DFT results

La2Cu2GeSi (P4mm) by PET-MAD-S 1.6 (machine-learned potential) => unit cell volume (6 atoms) 129.1 Å³
Mg3Cu4Al (I4/mmm) by SOGGA => unit cell volume (16 atoms) 229.5 Å³, volume per atom 14.34 Å³
SrAgAs (P63/mmc) by DFT-r2SCAN => unit cell volume 149.4 Å³, number of atoms in the cell 6, volume per atom 24.90 Å³
C10H20Cl2N4Pd (P21/c) by r2SCAN+rVV10 => unit cell volume (74 atoms) 673.4 Å³, volume per atom 9.100 Å³
BaSrHf2O6 (P42/mcm) by DFT-PBE => unit cell volume 287.8 Å³, number of formula units Z 2
W2MoCo (R-3m) by DFT-r2SCAN => unit cell volume (hexagonal axes, Z = 3) 179.4 Å³
Co2AlSi2 (P-3m1) by DFT-r2SCAN => unit cell volume (5 atoms) 60.18 Å³, volume per atom 12.04 Å³
Ag3SO4 (Fm-3m) by DFT-r2SCAN => unit cell volume (64 atoms) 881.3 Å³